Q: What does DFT (r2SCAN) give for Nb2CN (110) (space group Cmc21, #36) (12.4 Å thick)?
A: The mean distance to the nearest neighbour is 2.171 Å, the distance between the film's outermost nuclei is 11.26 Å and the shortest distance between two atoms is 2.060 Å.